[r²SCAN+rVV10] La2S3 [Pnma]: hole effective mass along the c axis = 0.61 mₑ, effective hole mass parallel to a = 1.1 mₑ, effective mass of holes in the b direction = 2.2 mₑ
[r2SCAN] NaAuUS3 [Cmcm]: hole effective mass along the c axis = 18 mₑ, effective hole mass parallel to a = 22 mₑ
[r²SCAN+rVV10] Ra2Te3 (radium telluride) [P-1]: m* of holes at 24° from the normal to (100) = 0.60 mₑ, mh* (6° from b) = 0.69 mₑ, effective hole mass along a direction tilted 18° from the normal to the a–b plane = 0.94 mₑ
[r2SCAN] Na2PdC2 (sodium palladium carbide) [P-3m1]: mh* (ab plane) = 9.3 mₑ, hole effective mass along the c axis = 0.30 mₑ
[r2SCAN] Na4Y3InO8 (sodium yttrium indium oxide) [R-3m]: mh* (ab plane) = 4.0 mₑ, hole effective mass along the c axis = 6.6 mₑ
[r²SCAN+rVV10] CsK2In3Br6 (cesium potassium indium bromide) [C2/m]: effective mass of holes in the b direction = 0.61 mₑ, hole effective mass along the c axis = 1.5 mₑ, hole effective mass along a* = 31 mₑ
[r²SCAN+rVV10] BaSr2Te3 [Immm]: effective mass of holes in the b direction = 0.59 mₑ, hole effective mass along the c axis = 0.70 mₑ, effective hole mass parallel to a = 0.71 mₑ
[r²SCAN+rVV10] Ba3 Cl1 Ga1 Se4 [Pnma]: effective mass of holes in the b direction = 1.1 mₑ, hole effective mass along the c axis = 1.3 mₑ, effective hole mass parallel to a = 4.2 mₑ
[r²SCAN+U] CrVO4-type TiPO4 [Cmcm]: hole effective mass along the c axis = 5.2 mₑ, effective hole mass parallel to a = 11 mₑ, effective mass of holes in the b direction = 50 mₑ
[r2SCAN] AcZnPa2N5 (actinium zinc protactinium nitride) [I4/mcm]: mh* (ab plane) = 0.72 mₑ, hole effective mass along the c axis = 0.74 mₑ
[r2SCAN] NaPuO(PO4) [C2/c]: hole effective mass along the c axis = 2.0 mₑ
[r²SCAN+rVV10] Ca2InGaTe5 (calcium indium gallium telluride) [Cmc21]: hole effective mass along the c axis = 0.60 mₑ, effective hole mass parallel to a = 0.89 mₑ, effective mass of holes in the b direction = 3.1 mₑ
[r²SCAN+rVV10] PBr3 [Pnma]: effective mass of holes in the b direction = 1.6 mₑ, hole effective mass along the c axis = 1.8 mₑ, effective hole mass parallel to a = 2.6 mₑ
[r²SCAN+U] C4 Co3 O12 Sr1 [R3]: mh* (ab plane) = 3.4 mₑ, hole effective mass along the c axis = 11 mₑ
[r2SCAN] C1 Eu2 O7 Si1 [P-1]: mh* at 23° from [1−11] = 4.6 mₑ, mh* at 21° from [111] = 4.8 mₑ, effective mass of holes at 7° to the c-axis = 10 mₑ
[r2SCAN] Ag3PaF8 (silver protactinium fluoride) [I4/mmm]: mh* (ab plane) = 10 mₑ, hole effective mass along the c axis = 17 mₑ
[r2SCAN] X1 phase Y2SiO5: effective mass of holes in the b direction = 1.8 mₑ, effective mass of holes at 2° to the c-axis = 3.5 mₑ
[r2SCAN] Cu1 Nd1 O1 Te1 [P4/nmm]: mh* (ab plane) = 0.43 mₑ, hole effective mass along the c axis = 2.8 mₑ
[r2SCAN] Na2CaRuO4 [Imma]: effective hole mass parallel to a = 0.89 mₑ, effective mass of holes in the b direction = 4.1 mₑ
[r2SCAN] MgZnS2 (magnesium zinc sulfide) [P3m1]: mh* (ab plane) = 1.1 mₑ, hole effective mass along the c axis = 3.0 mₑ
[r2SCAN] K3InF4 (potassium indium fluoride) [Pmn21]: hole effective mass along the c axis = 0.92 mₑ, effective mass of holes in the b direction = 1.1 mₑ, effective hole mass parallel to a = 26 mₑ
[r2SCAN] Rb3Ag2SrF9 (rubidium silver strontium fluoride) [C2/m]: m* of holes at 8° from the normal to (100) = 1.5 mₑ, effective mass of holes in the b direction = 3.0 mₑ, effective mass of holes at 8° to the c-axis = 9.6 mₑ
[r²SCAN+rVV10] Bi2Te3 (bismuth telluride) [C2/m]: effective mass of holes at 43° to the c-axis = 0.19 mₑ, m* of holes at 43° from the normal to (100) = 0.77 mₑ, effective mass of holes in the b direction = 1.2 mₑ [experiment: Bi2Te3 (R-3m): hole mass 0.09 m_e (in the basal plane, cyclotron mass, B parallel to c)]
[r²SCAN+rVV10] C7H8S [P21/c]: effective hole mass along a direction tilted 9° from the normal to the a–b plane = 2.1 mₑ, hole effective mass at 9° from the a axis = 3.4 mₑ